Simulation summary

Within DFT-r2SCAN, GaRu$_{3}$Y$_{4}$ (#123) is found to have a wavelength of the dip in R(λ) of 470 nm and a reflectance R(λ$_{dip}$) of 41 %. RuCoBiO$_{6}$ (#149) was studied in r2SCAN+U, where its wavelength of the dip in R(λ) equals 490 nm and its reflectance R(λ$_{dip}$) equals 20 %. CaTi4Rh5 (P4/mmm) was studied in DFT-r2SCAN, where its wavelength of the dip in R(λ) equals 600 nm and its reflectance R(λ$_{dip}$) equals 42 %. Ga$_{2}$ZnAu$_{2}$Ca (#164) was studied in DFT-r2SCAN, where its wavelength of the dip in R(λ) equals 410 nm and its reflectance R(λ$_{dip}$) equals 55 %. La2Ni2GeP (P-6m2) was studied in DFT-r2SCAN, where its wavelength of the dip in R(λ) equals 670 nm and its reflectance R(λ$_{dip}$) equals 42 %. Within DFT-r2SCAN, CaZnSi (Pnma) is found to have a wavelength of the dip in R(λ) of 660 nm and a reflectance R(λ$_{dip}$) of 49 %. Within DFT-r2SCAN, Mg3FeAl9Si5 (P-62m) is found to have a wavelength of the dip in R(λ) of 650 nm and a reflectance R(λ$_{dip}$) of 54 %. Within DFT-r2SCAN, RhMgSc$_{2}$ (#123) is found to have a wavelength of the dip in R(λ) of 410 nm and a reflectance R(λ$_{dip}$) of 33 %.